PdCuZnGa (F-43m, No. 216) by r2SCAN meta-GGA => V/N 13.6 Å³/atom
Ca4Pd2Ag3 (P-3m1, No. 164) by r2SCAN meta-GGA => Re(ε) at 633 nm -11, ε_2 at 633 nm 10
RuSbAs (Pmn21) by r2SCAN meta-GGA => elastic constant C44 132 GPa, elastic constant C55 119 GPa, elastic constant C66 63.3 GPa
GeSbTe3 (R-3, No. 148) by r2SCAN+rVV10 => χ (monolayer) 4.10 eV, vertical distance between the top and bottom atoms of a layer 3.96 angstrom, monolayer strain on release from the crystal -0.4 %, center-to-center distance between adjacent layers in the bulk 7.15 angstrom, nearest atom-pair distance across the interlayer gap 4.01 angstrom